Calculations on tetragonal Mg2Zr5ScRu4 [No. 139] with DFT (PBEsol) yield a cell volume V of 434.8 Å³ and a number of formula units Z of 2. Calculations on tetragonal Ti5CoC5 [No. 129] with r2SCAN meta-GGA yield a cell volume V of 227.0 Å³ and a number of atoms in the cell of 22. With r2SCAN meta-GGA, we obtain for Mo3Ge2N2 [P-6m2] a conventional cell volume (Z = 1) of 88.62 Å³. Calculations on hexagonal Y2NiZnSi2 [No. 187] with r2SCAN meta-GGA yield a volume of the unit cell (Z = 1) of 113.8 Å³. Calculations on monoclinic Ca3Ni4Mn(SO4)8 [No. 12] with r²SCAN+U yield a unit cell volume (Z = 2) of 1145 Å³. With r²SCAN+rVV10, we obtain for monoclinic Ag2CdSiTe2Se2 [No. 5] a cell volume (Z = 2) of 446.2 Å³. With HSE06+D3, we obtain for α-Fe2O3 [R-3c] a volume of the conventional unit cell (hexagonal axes, 30 atoms) of 297.0 Å³ and a volume per atom of 9.900 Å³. With SevenNet-l3i5+D3(BJ) (machine-learned potential), we obtain for cubic Cs3CeF6 [No. 225] a conventional cell volume (Z = 4) of 1054 Å³. With r2SCAN meta-GGA, we obtain for NbMo [P21/m] a volume of the unit cell (Z = 2) of 66.70 Å³ and a volume per atom of 16.68 Å³. With r²SCAN+rVV10, we obtain for monoclinic Rb2Li4Zn2Te7 [No. 10] a unit cell volume of 446.7 Å³ and a number of atoms in the cell of 15. Calculations on nordenskiöldine (CaSn(BO3)2) with r2SCAN meta-GGA yield a unit cell volume (hexagonal axes, Z = 3) of 330.3 Å³ and a volume per atom of 11.01 Å³. Calculations on AgCu4Ta3O12 [P-1] with r²SCAN+U yield a cell volume of 216.8 Å³ and a number of atoms in the cell of 20.